PET-OMAD-S (machine-learned potential) predicts that GaAl2As2Bi (P3m1) has a cell volume (Z = 1) of 153.6 Å³ and a volume per atom of 25.61 Å³.
HISS predicts that ZrTa₂C₂Si (I4mm) has a cell volume (Z = 2) of 167.7 Å³.
DFT (r2SCAN) gives Y2GaAg (Fm-3m) a cell volume of 375.1 Å³, a number of atoms in the cell of 16 and a volume per atom of 23.45 Å³.
PET-MAD-S 1.6 (machine-learned potential) gives InNaRb₂F₆ (Fm3̄m) a cell volume (Z = 4) of 648.2 Å³ and a volume per atom of 16.20 Å³.
DFT (r2SCAN) predicts that PtSrGe (Pnma) has a cell volume of 258.7 Å³ and a number of formula units Z of 4.
r2SCAN+D3(BJ)-ATM predicts that Zn₃V (P6₃/mmc) has a cell volume (Z = 2) of 108.7 Å³ and a volume per atom of 13.59 Å³.
DFT-PBEsol gives SbSe₃ (P4/mmm) a cell volume (Z = 1) of 94.37 Å³.
DFT-PBEsol predicts that Ga₂Cu₂CaSr (P3̄m1) has a cell volume of 126.5 Å³, a number of formula units Z of 1 and a volume per atom of 21.08 Å³.
DFT-PBE predicts that CuPt (I4₁/amd) has a cell volume (8 atoms) of 112.0 Å³.
DFT (r2SCAN) gives barium zinc oxysulfide (BaZnOS) (P6₃mc) a cell volume of 171.7 Å³, a number of atoms in the cell of 8 and a volume per atom of 21.46 Å³.
DFT-PBEsol predicts that Fe2Ni2Al (R-3m) has a cell volume (hexagonal axes) of 168.7 Å³, a number of formula units Z of 3 and a volume per atom of 11.25 Å³.
MACE-MPA-0 (machine-learned potential) predicts that PtRuMn₂As₂ (Pmn2₁) has a cell volume of 186.9 Å³ and a number of formula units Z of 2.
SevenNet-l3i5+D3(BJ) (machine-learned potential) gives TiHfSr₂O₆ (Pmm2) a cell volume of 131.4 Å³ and a number of atoms in the cell of 10.
DFT-PBEsol predicts that AlPTeSe3 (P1) has a cell volume (6 atoms) of 162.0 Å³.
r2SCAN+rVV10 predicts that 1T-vanadium ditelluride (P3̄m1) has a cell volume of 78.04 Å³ and a number of atoms in the cell of 3.
DFT (LDA) gives Al₃GaInAs₅ (Imm2) a cell volume of 465.5 Å³ and a number of formula units Z of 2.
DFT-PBE gives Zr₂HfSiO₈ (Pmm2) a cell volume (12 atoms) of 131.5 Å³.
hybrid DFT (HSE06) predicts that La6AsP3Se2 (C2) has a cell volume of 672.5 Å³ and a number of atoms in the cell of 24.
r2SCAN+D4 predicts that siderite (FeCO3) (R-3c) has a cell volume (hexagonal axes) of 286.8 Å³ and a number of formula units Z of 6.
r2SCAN+rVV10 gives AlCd₂AgSe₂S₂ (Cm) a cell volume (16 atoms) of 391.8 Å³.
DFT-PBEsol gives Cr2Ir (Fd-3m) a cell volume (Z = 8) of 287.9 Å³ and a volume per atom of 11.99 Å³.
DFT-PBEsol gives MnPd2 (Fmmm) a cell volume of 168.9 Å³ and a number of atoms in the cell of 12.
MACE-MPA-0+D3(BJ) (machine-learned potential) predicts that Sc3In2AlN6 (C2/m) has a cell volume of 269.7 Å³ and a number of atoms in the cell of 24.
PET-OMat-S (machine-learned potential) predicts that Te₂MoO₉ (P4/mmm) has a cell volume of 167.4 Å³, a number of atoms in the cell of 12 and a volume per atom of 13.95 Å³.